{"compound": "Y2GaP3", "space_group": "I4/mmm", "method": "r²SCAN+rVV10", "total spin moment per formula unit [μB]": 0.00}
{"compound": "hexagonal Al3Hf5N", "space_group": "P63/mcm, no. 193", "method": "r²SCAN", "total magnetic moment [μB per formula unit]": 0.00}
{"compound": "trigonal CuRu8", "space_group": "P-3m1, no. 164", "method": "r²SCAN", "total spin moment per formula unit [μB]": 0.00}
{"compound": "Zr3Ti2Mn3", "space_group": "P6mm", "method": "r²SCAN", "remark": "the magnetic order is undecided", "total magnetic moment per formula unit [μB]": 0.90}
{"compound": "orthorhombic Fe3Ba2LiO6", "space_group": "Fmmm, no. 69", "method": "PBE+U", "magnetic moment [μB/formula unit]": 0.00}
{"compound": "tetragonal AlAuHg2Se4", "space_group": "I-42m, no. 121", "method": "r²SCANh", "total magnetic moment [μB/formula unit]": 0.00}
{"compound": "cubic GaPu3", "method": "GGA-PBEsol", "remark": "not the ground state", "total magnetization per formula unit [μB]": 16.14}
{"compound": "Fe2Co3Mn3", "space_group": "R-3m", "method": "PW91", "remark": "another spin order may be lower", "total magnetic moment [μB/formula unit]": 15.62}
{"compound": "orthorhombic Be2RuNi2Tm", "space_group": "Cmmm, no. 65", "method": "LDA", "remark": "4f moments left out", "magnetic moment [μB/formula unit]": 0.00}
{"compound": "rhombohedral AgMoAsS", "space_group": "R3m, no. 160", "method": "r²SCAN+rVV10", "magnetic moment [μB per formula unit]": 0.00}
{"compound": "rhombohedral Os3CoNd2", "space_group": "R-3m, no. 166", "method": "r²SCAN", "remark": "4f moments left out", "total magnetic moment [μB/formula unit]": 1.20}
{"compound": "Sc8Fe2Ag", "space_group": "Imm2", "method": "r²SCAN", "net moment [μB/formula unit]": 0.00}
{"compound": "trigonal ScCu3S3", "space_group": "P-31m, no. 162", "method": "r²SCAN", "net magnetic moment [μB per formula unit]": 0.00}
{"compound": "trigonal UCo2O6", "space_group": "P-31m, no. 162", "method": "r²SCAN+U", "total magnetic moment [μB/formula unit]": 0.00}
{"compound": "1T-CrTe2", "space_group": "P-3m1, no. 164", "method": "r²SCAN+rVV10", "net magnetic moment [μB per formula unit]": 2.58}
{"compound": "rhombohedral GaNi3Sc4", "space_group": "R-3m, no. 166", "method": "r²SCAN", "total spin moment per formula unit [μB]": 0.00}
{"compound": "tetragonal AlMnBa2AsO3", "space_group": "P4/nmm, no. 129", "method": "r²SCAN", "total spin moment [μB/formula unit]": 0.00}
{"compound": "Mn2VWO6", "space_group": "P1", "method": "r²SCAN+U", "total magnetic moment per formula unit [μB]": 7.0}
{"compound": "monoclinic VRbOI4", "space_group": "C2/m, no. 12", "method": "HSE06+D3(BJ)", "remark": "another spin order may be lower", "total spin moment [μB per formula unit]": 1.33}
{"compound": "cubic Ir2FeMg", "space_group": "Fm-3m, no. 225", "method": "HSE", "magnetic moment [μB per formula unit]": 4.24}
{"compound": "monoclinic VLi4Te3O12", "space_group": "P2, no. 3", "method": "r²SCAN", "magnetic moment [μB per formula unit]": 0.00}
{"compound": "orthorhombic TlKI2", "space_group": "Cmm2, no. 35", "method": "r²SCAN", "total magnetic moment per formula unit [μB]": 0.00}
{"compound": "monoclinic Pb2MnTiSi2", "space_group": "C2/m, no. 12", "method": "GGA-PBE", "remark": "another spin order may be lower", "net magnetic moment [μB/formula unit]": 3.43}
{"compound": "L10 FeNi", "method": "r²SCAN", "total magnetic moment [μB per formula unit]": 3.51}